Simulation summary

Compound  Symmetry  System  Method  Remark  Result
Pt5Zn6  Immm  -  r2SCAN meta-GGA  -  R(450 nm) 53 %; R(550 nm) 59 %; R(633 nm) 65 %; R(650 nm) 66 %
CdMgSeS  R3m  -  r²SCAN and r²SCAN+rVV10  -  static relative permittivity 7.8
Pm-3m MgPd(110) on P63/mmc MoS2(0001)  -  -  r²SCAN+rVV10  -  closest atomic contact across the interface 2.50 angstrom; dipole-induced potential shift at the interface -0.60 eV
TaN (10-10) (P-6m2) deposited on Na3AgO2 (110) (Ibam)  -  -  r²SCAN+rVV10  -  closest atomic contact across the interface 1.88 angstrom; dipole-induced potential shift at the interface 4.30 eV
YBaKSi2O7  P21/c  Mg atom occupying an Y lattice site, optimal growth conditions for forming the defect  r²SCAN with HSE06 band edges  further charges may be stable  midgap formation energy 0.03 eV
Al5TaTi2  Pmm2  -  GGA-PBEsol  -  lowest optical phonon frequency at Γ (imaginary shown as negative) 147.3 1/cm; λ 0.280; electronic mean free path ℓ at room temperature 8.477 nm
Cs2KCmI6  Fm-3m  -  r²SCAN+rVV10  -  cell volume per atom 50.2 Å3/atom
RhK2CsO4  I-42m  -  r²SCAN shifted to the HSE06 gap  -  long-wavelength refractive index 1.85; ion-clamped dielectric constant 3.43; real refractive index (589 nm) 1.98; birefringence Δn at long wavelengths 0.079; birefringence at 589 nm 0.155; lowest photon energy with direct absorption coefficient α_dir ≥ 1 μm⁻¹ 2.57 eV
ScYN2  P4/mmm  (100) surface plane, top layer half a plane of YN, then ScN  r2SCAN meta-GGA  -  scalar surface stress ½ Tr f (positive if tensile) 0.6 N/m
Zn3Cu11GeS15  Cm  wavelength: 555, thickness: 200  r2SCAN meta-GGA  -  difference in reflectivity between polarization directions at a wavelength of 555 nm 1 points
C22H18O2  P-1  under an applied pressure of 0.5 GPa  r²SCAN+D3(BJ)  without LO-TO splitting  highest Γ-point phonon frequency 3230 1/cm
BaLu2S4  Pnma  -  r2SCAN meta-GGA  -  barium electric field gradient (Vzz) 5.17 ×10²¹ V/m²; Ba-site field-gradient asymmetry parameter 0.60; Ba NQCC (absolute value) 29.5 MHz; highest Ba NQR frequency 15.6 MHz